DFT results

Q: What does PBE give for Au5Mg3Gd2 (space group R-3m)?
A: The cell volume (hexagonal axes, Z = 3) is 629.4 Å³ and the volume per atom is 20.98 Å³.

Task: estimate the r2SCAN result for CuCd2As2O8 (space group P-1).
Answer: conventional cell volume (Z = 1) 177.3 Å³

Q: What does r2SCAN give for NiWHf2 (space group P4/mmm)?
A: The volume of the conventional unit cell is 68.52 Å³ and the number of formula units Z is 1.

Task: estimate the r2SCAN result for VInI3 (space group R3c).
Answer: unit cell volume (hexagonal axes, Z = 6) 1073 Å³

Q: What does LDA give for CuSiBiS (space group R3m)?
A: The cell volume (hexagonal axes, Z = 3) is 262.6 Å³.

Task: estimate the BEEF-vdW result for cubic Laves phase Co2Zr.
Answer: cell volume V (Z = 8) 335.8 Å³

Task: estimate the HISS result for ReMnSrBa2O8 (space group R3m).
Answer: volume of the conventional unit cell (hexagonal axes, Z = 3) 614.6 Å³ and volume per atom 15.76 Å³

Task: estimate the r2SCAN result for MgY2N (space group P6_3/mmc).
Answer: unit-cell volume 176.7 Å³ and number of atoms in the cell 8

Q: What does HSE06 give for Zr2CrN (space group R-3m)?
A: The unit cell volume (hexagonal axes, 12 atoms) is 203.5 Å³ and the volume per atom is 16.96 Å³.

Task: estimate the non-SCC DFTB (tight binding) result for α-cristobalite silica (space group P4_12_12).
Answer: conventional cell volume (12 atoms) 162.3 Å³ and volume per atom 13.53 Å³

Task: estimate the PBE result for cubic cesium lead bromide (space group Pm-3m).
Answer: cell volume (5 atoms) 216.8 Å³ and volume per atom 43.36 Å³

Task: estimate the r2SCAN result for IrRhSr (space group Imma).
Answer: conventional cell volume 227.8 Å³ and number of formula units Z 4

Q: What does PBE give for AlGaIn2O6 (space group Cm)?
A: The unit cell volume is 241.5 Å³, the number of atoms in the cell is 20 and the volume per atom is 12.08 Å³.

Task: estimate the GFN1-xTB (tight binding) result for Ga2Al2PAs3 (space group P3m1).
Answer: unit-cell volume 180.7 Å³ and number of formula units Z 1

Q: What does HSE06 give for VCu2LiSe3S (space group Cm)?
A: The volume of the conventional unit cell is 383.9 Å³ and the number of atoms in the cell is 16.

Task: estimate the LDA result for CaCu2Si2N (space group I4/mmm).
Answer: conventional cell volume 169.5 Å³ and number of formula units Z 2

Task: estimate the BLYP result for TaYN2 (space group R-3m).
Answer: cell volume V (hexagonal axes) 152.9 Å³, number of atoms in the cell 12 and volume per atom 12.75 Å³

Q: What does HSE06 give for BeCP2 (space group I-42d)?
A: The unit cell volume is 192.2 Å³ and the number of formula units Z is 4.

Task: estimate the PBEsol result for Ti2Si5C5Sn2 (space group R3m).
Answer: volume of the conventional unit cell (hexagonal axes, Z = 3) 601.4 Å³ and volume per atom 14.32 Å³

Q: What does rev-vdW-DF2 give for SiOSe (space group Pnma)?
A: The unit cell volume (12 atoms) is 244.1 Å³.

Task: estimate the HSE06 result for Ir2Sc4Li (space group R-3m).
Answer: volume of the conventional unit cell (hexagonal axes, 21 atoms) 401.0 Å³

Q: What does PET-OMat-S (machine-learned potential) give for CdSiCTe (space group P3m1)?
A: The cell volume is 91.24 Å³, the number of atoms in the cell is 4 and the volume per atom is 22.81 Å³.

Task: estimate the r2SCAN result for Al2CTe (space group I-42d).
Answer: cell volume V (16 atoms) 298.7 Å³

Q: What does PBEsol give for Ti6Zn2C (space group P4/mmm)?
A: The conventional cell volume is 132.7 Å³, the number of formula units Z is 1 and the volume per atom is 14.74 Å³.

Q: What does r2SCAN give for WNb2B2 (space group P4/mbm)?
A: The volume of the unit cell is 122.6 Å³ and the number of atoms in the cell is 10.

Task: estimate the r2SCAN+rVV10 result for HgAu2K6O2 (space group Fd-3m).
Answer: unit cell volume (Z = 8) 2409 Å³

Task: estimate the MACE-MPA-0 (machine-learned potential) result for CoMg2Sr3O6 (space group C2).
Answer: volume of the conventional unit cell (24 atoms) 378.0 Å³

Task: estimate the r2SCAN result for Ta3NbN4O4 (space group Cm).
Answer: volume of the conventional unit cell (24 atoms) 323.0 Å³

Task: estimate the SCAN+rVV10 result for NaTlSe2 (space group P-6m2).
Answer: unit cell volume (Z = 1) 113.5 Å³

Q: What does r2SCAN give for RhAlBaO4 (space group P4/nmm)?
A: The unit cell volume is 173.7 Å³, the number of formula units Z is 2 and the volume per atom is 12.41 Å³.

Q: What does r2SCAN give for BeTl3F5 (space group I4/mcm)?
A: The volume of the unit cell is 616.7 Å³ and the number of formula units Z is 4.

Task: estimate the PBEsol result for tin diselenide (SnSe2) (space group Fdd2).
Answer: cell volume V (24 atoms) 726.9 Å³ and volume per atom 30.29 Å³